DFT results

We ran PET-MAD-S 1.6 (machine-learned potential) on a Pt2ScSrZn(100) slab (space group I-4m2, tetragonal) (8.3 Å thick film) and found that its surface energy per unit area is 1.14 J m⁻².
We ran DFT (r2SCAN) on a SnYZn(0001) slab (space group P63/mmc, hexagonal) (top layer a half layer of Y, then Sn) and found that its surface energy per unit area is 1.26 J m⁻².
When a Cu2PdSc2(100) slab (space group I4/mmm, tetragonal) (9.9 Å thick film) is calculated with r2SCAN+SOC (remark: doubtful: it includes the strain energy of another functional's geometry), the surface energy per unit area is 1.80 J m⁻².
We ran DFT (r2SCAN) on the (101) surface of LaNiGeH (space group P4/nmm) (no spin) and found that its surface energy per unit area is 1.06 J m⁻².
We ran DFT (r2SCAN) on a Mo3OsTa4(111) slab (space group Pmmm, orthorhombic) and found that its surface energy per unit area is 3.27 J m⁻².
We ran DFT (r2SCAN) on a CaFe2O4-type BaGd2O4(001) slab and found that its surface energy per unit area is 0.85 J m⁻².
When an Al4Co(010) slab (space group Imma, orthorhombic) (spin-unpolarized) is calculated with DFT (r2SCAN), the surface energy per unit area is 1.46 J m⁻².
When a B12Cr2Nd3W(021) slab (space group Cmmm, orthorhombic) is calculated with DFT (r2SCAN), the surface energy per unit area is 2.44 J m⁻².
When the (010) surface of YAgF4 (space group Cm) is calculated with DFT (r2SCAN), the surface energy per unit area is 0.96 J m⁻².
When an In2N4ScY(110) slab (space group P4mm, tetragonal) (4.7 Å thick film) is calculated with DFT (r2SCAN), the surface energy per unit area is 0.98 J m⁻².
We ran DFT (r2SCAN) on the (011) surface of Sc2NiAs (space group Pmc21) (no spin) and found that its surface energy per unit area is 1.48 J m⁻².
When a HfMoN2(102) slab (space group Pnma, orthorhombic) is calculated with DFT (r2SCAN), the surface energy per unit area is 2.15 J m⁻².
We ran DFT (r2SCAN) on a Cu13Pd3(114) slab (space group P4/mmm, tetragonal) and found that its surface energy per unit area is 1.54 J m⁻².
When a K3Rb3Se13Sn3Zn4(01-15) slab (space group R3m, rhombohedral) is calculated with r2SCAN+rVV10 (remark: may be polar), the surface energy per unit area is 0.29 J m⁻².
When an Al11Ni12Si(11-21) slab (space group P3, trigonal) (spin-unpolarized) is calculated with DFT (r2SCAN), the surface energy per unit area is 2.25 J m⁻².
When a Cd5S4Se(11-20) slab (space group R-3m, rhombohedral) (3.8 Å thick film) is calculated with vdW-DF (remark: doubtful: it includes the strain energy of another functional's geometry), the surface energy per unit area is 0.46 J m⁻².
When a Co2InZr2(001) slab (space group P4/mbm, tetragonal) is calculated with DFT (r2SCAN), the surface energy per unit area is 1.79 J m⁻².
When an AsGa3P2(010) slab (space group Cc, monoclinic) (5.8 Å thick film) is calculated with DFT-PBEsol, the surface energy per unit area is 0.84 J m⁻².
When a SiTc2Ti(211) slab (space group Fm-3m, cubic) is calculated with DFT (r2SCAN), the surface energy per unit area is 2.45 J m⁻².
We ran DFT (r2SCAN) on a BiGa31O48(01-1) slab (space group P1, triclinic) and found that its surface energy per unit area is 1.17 J m⁻².
When a Fe13Ge2(31-3) slab (space group C2/m, monoclinic) is calculated with DFT (r2SCAN), the surface energy per unit area is 2.19 J m⁻².
When the (20-1) surface of CsGaSBr2 (space group C2/m) is calculated with DFT (r2SCAN), the surface energy per unit area is 0.06 J m⁻².
When a half-Heusler NiSbY(100) slab (spin-unpolarized) is calculated with DFT (r2SCAN) (remark: may be polar), the surface energy per unit area is 1.31 J m⁻².
When a B2Co2ReW(120) slab (space group Pmn21, orthorhombic) (spin-unpolarized) is calculated with DFT (r2SCAN), the surface energy per unit area is 3.16 J m⁻².
When the (010) surface of BaSi7N10 (space group Pc) (ending in N over Ba, 2 Si and 2 N) is calculated with DFT (r2SCAN), the surface energy per unit area is 2.19 J m⁻².
When an Al4CaO8Sr(100) slab (space group P21, monoclinic) is calculated with DFT (r2SCAN), the surface energy per unit area is 1.29 J m⁻².
We ran DFT (r2SCAN) on a Ge2HfO6(110) slab (space group C2/c, monoclinic) (top layer O, then O and Hf) and found that its surface energy per unit area is 0.94 J m⁻².
When a BCNa(0001) slab (space group P63/mmc, hexagonal) is calculated with DFT (r2SCAN) (remark: may be polar), the surface energy per unit area is 1.77 J m⁻².
When a Ba2CuO6U(100) slab (space group I4/m, tetragonal) is calculated with DFT (r2SCAN), the surface energy per unit area is 0.90 J m⁻².
When a CCaN2(100) slab (space group Pnma, orthorhombic) (top layer N, then C) is calculated with DFT (r2SCAN), the surface energy per unit area is 0.53 J m⁻².
When a C3Nb2V2(31-1) slab (space group C2/m, monoclinic) is calculated with DFT (r2SCAN), the surface energy per unit area is 2.02 J m⁻².
We ran PET-OMAD-S (machine-learned potential) on an AgBaSi(11-20) slab (space group P63/mmc, hexagonal) (4.4 Å thick film) and found that its surface energy per unit area is 0.76 J m⁻².